Calculated properties

Crystal & Symmetry & Functional & Unit cell volume [Å³] & Number of formula units Z & Volume per atom [Å³] \\
\hline
C15 ScAl2 & Fd-3m & PBE+D3 & 419.8 & 8 & 17.49 \\